[r2SCAN] c-silicon, pair made of a C substitutional and an Al substitutional: E(d = 3.85 Å) − E(nearest pair) for q = -1 (lowest found) = 0.66 eV, E(d = 4.52 Å) − E(nearest pair) for q = -1 (lowest found) = 0.76 eV, E(d = 5.45 Å) − E(nearest pair) for q = -1 (lowest found) = 0.73 eV
[r2SCAN+rVV10] KTaS₄ in #15: B/G ratio = 1.78, longitudinal sound velocity vL = 2.99 km s⁻¹, speed of sound (transverse waves) = 1.69 km s⁻¹, average sound velocity = 1.88 km s⁻¹, Debye temperature = 190 K, minimum lattice thermal conductivity = 0.41 W/m-K
[r2SCAN] Hf₂TiNi₂Rh₂As₄ in #6: Rh 4d orbital occupancy per atom = 8.3, rhodium 4d band centre (filled states only, Fermi level at zero) = -2.89 eV, As 4s orbital occupancy per atom = 1.5, arsenic 4s band centre (filled states only, Fermi level at zero) = -12.07 eV, As 4p orbital occupancy per atom = 3.7, arsenic 4p band centre (filled states only, Fermi level at zero) = -4.30 eV
[r2SCAN+rVV10] P4̄m2 Ga₂AsP(001) [zincblende (100)]/P4₂/nmc ZrO₂(001) stack: work of separation = 0.571 J m-2, shortest interfacial contact distance = 1.93 Å, interfacial dipole energy = 0.568 eV
[r2SCAN] La₂Mg₄IrAu in #38: Drude plasma energy ħΩ_p = 2.83 eV, root-mean-square Fermi velocity = 3.74 ×10⁵ m/s, product of resistivity and mean free path = 25.3 ×10⁻¹⁶ Ω m², smallest principal plasma frequency = 1.75 eV, ωp,max = 3.93 eV, best-axis ρλ = 14.0 ×10⁻¹⁶ Ω m²
[LDA] TlSnSe3 in P-31m: heat of formation = -0.2 eV per atom
[r2SCAN] Ca₄Ag₅Sn₃ in #8: Fermi-level DOS projected onto Ca 3d orbitals (per eV per Ca atom) = 0.32, Fermi-level DOS projected onto Ag 4d orbitals (per eV per Ag atom) = 0.029, Fermi-level DOS projected onto Sn 5s orbitals (per eV per Sn atom) = 0.019, Fermi-level DOS projected onto Sn 5p orbitals (per eV per Sn atom) = 0.32
[PBEsol] Ca₂Mn₂SbAsH₂ in #11, (2,2) superlattice (remark: not the ground state): total magnetic moment per atom = 0.4 μB per atom